{"compound": "alpha-strontium orthophosphate", "space_group": "R-3m", "system": "holes", "method": "HSE06 + spin-orbit coupling", "absolute Seebeck coefficient S(T = 600 K) at doping level N = 1e+18 cm⁻³ [μV K⁻¹]": 784, "absolute Seebeck coefficient S(T = 600 K) at doping level N = 1e+19 cm⁻³ [μV K⁻¹]": 586, "absolute Seebeck coefficient S(T = 600 K) at doping level N = 1e+20 cm⁻³ [μV K⁻¹]": 388, "absolute Seebeck coefficient S(T = 600 K) at doping level N = 1e+21 cm⁻³ [μV K⁻¹]": 198}
{"compound": "orthorhombic lithium phosphate monobasic (LiH2PO4)", "space_group": "Pna21", "system": "holes", "method": "HSE06 + spin-orbit coupling", "absolute Seebeck coefficient S(T = 600 K) at doping level N = 1e+18 cm⁻³ [μV K⁻¹]": 819, "absolute Seebeck coefficient S(T = 600 K) at doping level N = 1e+19 cm⁻³ [μV K⁻¹]": 621, "absolute Seebeck coefficient S(T = 600 K) at doping level N = 1e+20 cm⁻³ [μV K⁻¹]": 422, "absolute Seebeck coefficient S(T = 600 K) at doping level N = 1e+21 cm⁻³ [μV K⁻¹]": 222}